crystal	symmetry	case	functional	result
NiZr6N4	Cmcm, orthorhombic	-	DFT-r2SCAN	avg. Bader charge (Ni) -2.11 e; avg. Bader charge (Zr) 1.66 e; avg. Bader charge (N) -1.96 e
RbAsPo2	R-3m, rhombohedral	-	r2SCAN+rVV10	shortest As–Po bond length 3.00 Å; shortest Rb–Po bond length 3.71 Å
Sc3VO	P4/mmm	-	DFT-r2SCAN	ρλ along the worst axis 50.5 ×10⁻¹⁶ Ω m²
Y6Cd2AlIn3	I4mm, tetragonal	-	DFT-HSE06	computed energy gap 0.00 eV
Y(CN2)F	Cmcm, orthorhombic	at 600 K	DFT-r2SCAN	100 × F_cubic/F_harmonic at classical thermal displacements 21; percent 4-phonon contribution to τ⁻¹ of heat-carrying phonons 14; percent of lattice heat conduction due to interband phonon tunneling 15
Hf2Ti4N3S3	C2/c, monoclinic	-	DFT-r2SCAN	electric field gradient Vzz at Hf 2.14 ×10²¹ V/m²; asymmetry parameter of the electric field gradient at Hf 0.39; Hf quadrupolar coupling constant CQ (absolute value) 174 MHz; highest zero-field quadrupole resonance frequency of the Hf nuclei 36.7 MHz
GaAl2N3	Cc, monoclinic	Al self-interstitial	r2SCAN with HSE06 band edges	number of unpaired spins in charge state +3 0.00; number of unpaired spins in charge state +1 0.00; number of unpaired spins in charge state 0 1
ZrAgGaAl	Pmmm, orthorhombic	-	DFT-r2SCAN	electric field gradient Vzz at Zr -0.86 ×10²¹ V/m²; asymmetry parameter of the electric field gradient at Zr 0.68; Zr quadrupolar coupling constant CQ (absolute value) 3.67 MHz; highest zero-field quadrupole resonance frequency of the Zr nuclei 1.02 MHz; electric field gradient Vzz at Ag 6.54 ×10²¹ V/m²; asymmetry parameter of the electric field gradient at Ag 0.44